Simulation summary

1. RhLa2 in R-3m: r²SCAN (remark: the magnetic order is undecided) net magnetization 0.14 μB/atom
2. MnCu3Se4 in P-43m: r²SCAN net magnetization 0.25 μB/atom
3. ZnSr2SiS5 in Cc: r²SCAN net magnetization 0.00 μB/atom
4. GaCuMn in P6_3/mmc, biaxially strained by +2.4% in the (11-20) plane: AM05 net magnetization 1.08 μB/atom
5. V3CrS6 in P-1: r²SCAN net magnetization 0.00 μB/atom
6. CsPuO2 in R-3m: r²SCAN net magnetization 1.25 μB/atom
7. Ga3GdO6 in R3: LDA+U net magnetization 0.70 μB/atom
8. HfTi3N2 in Amm2: PBEsol net magnetization 0.00 μB/atom
9. Sn2Hf2Sc2C in I4/mmm: r²SCAN net magnetization 0.06 μB/atom
10. AlCu3As2 in Pmm2: r2SCAN+rVV10 net magnetization 0.00 μB/atom
11. NpK3O2F5 in I4_1/amd: r2SCAN+U net magnetization 0.09 μB/atom
12. 1T-NbS2: optB86b-vdW net magnetization 0.00 μB/atom
13. MnCd3S3Se in P4/mmm: HSE06 (remark: not the ground state) net magnetization 0.62 μB/atom
14. Ca8Nb7VO32 in P1: r²SCAN net magnetization 0.00 μB/atom
15. Ga2Ac4AsN5 in C2/c: r2SCAN+rVV10 net magnetization 0.00 μB/atom
16. InMn in P6/mmm: HISS net magnetization 2.12 μB/atom
17. Zn2PtHf in Fm-3m: r²SCAN net magnetization 0.00 μB/atom
18. CeBr3 in P6_3/m: r2SCAN+U net magnetization 0.25 μB/atom
19. Fe8Cr4Y in I4/mmm: r²SCAN net magnetization 1.19 μB/atom
20. CuTl2BrCl3 in Cmmm: r2SCAN+U+rVV10 net magnetization 0.00 μB/atom
21. γ-CuI in F-43m: HSE06+D3 net magnetization 0.00 μB/atom
22. Ti5ZrN6 in C2/m: r²SCAN net magnetization 0.00 μB/atom
23. NiPt3Mn4 in P4/mmm: AM05 net magnetization 2.20 μB/atom
24. Eu4Pa3O12 in P1: r²SCAN net magnetization 1.42 μB/atom
25. Ni3Pt2Co3Fe8 in Amm2: r²SCAN net magnetization 1.92 μB/atom
26. Ni2Co3Ru2 in R3m: PBEsol net magnetization 0.71 μB/atom
27. Hägg carbide (Fe5C2), (001) surface plane, film 9.7 angstroms in thickness: PBEsol net magnetization 1.23 μB/atom
28. Mn6Ge in C2/m: r²SCAN (remark: the magnetic order is undecided) net magnetization 0.98 μB/atom
29. CrGdTeO6 in P-31c: r²SCAN net magnetization 0.00 μB/atom
30. MoCaO3 in P2_1/c: r2SCAN+U net magnetization 0.00 μB/atom
31. Pt3Pu5 in P6_3/mcm: r²SCAN net magnetization 0.00 μB/atom
32. V2MnMgO6 in Cm: r2SCAN+U net magnetization 0.00 μB/atom